Al2 Ca3 Ga1 La3 Si3 [C2, No. 5] / PET-OMat-S (machine-learned potential) / cell volume (24 atoms) 637.3 Å³
Fe1 Mo4 Nb5 [P4/mmm, No. 123] / GGA-PBEsol / cell volume (Z = 1) 158.5 Å³ / volume per atom 15.85 Å³
Sc2 Se2 Te1 [R3m, No. 160] / LDA / cell volume (hexagonal axes) 355.3 Å³ / number of atoms in the cell 15
Au3 Hf2 Rh1 [P4mm, No. 99] / PET-OMat-S (machine-learned potential) / cell volume (Z = 1) 108.3 Å³
Ag1 Cs1 Se2 Zn1 [Cmme, No. 67] / r²SCAN / cell volume (Z = 4) 588.9 Å³ / volume per atom 29.44 Å³
Ag4 Bi1 Sn1 [F-43m, No. 216] / SevenNet-l3i5 (machine-learned potential) / cell volume 515.1 Å³ / number of atoms in the cell 24
F2 K1 [I4/mmm, No. 139] / HSE / cell volume 103.4 Å³ / number of formula units Z 2
Pt (platinum) / GGA-PBEsol / cell volume 60.05 Å³ / number of atoms in the cell 4 / volume per atom 15.01 Å³
Ag2 Au1 Zn1 [I-4m2, No. 119] / TM / cell volume 128.8 Å³ / number of formula units Z 2
Ga1 S1 Se1 Tl1 [P6₃mc, No. 186] / rev-vdW-DF2 / cell volume (8 atoms) 209.6 Å³ / volume per atom 26.20 Å³
Ga2 N1 Sb1 [P-4m2, No. 115] / LDA / cell volume 73.55 Å³ / number of formula units Z 1
B1 H1 Ir1 [P4/nmm, No. 129] / r²SCAN / cell volume (6 atoms) 74.34 Å³